r2SCAN with HSE06 band edges predicts that a Li_Mg center in magnesium tin nitride in I-42d has an acceptor ionization energy (-/0) of 0.82 eV and a charge-state transition level (-/0) under the CBM of 1.36 eV.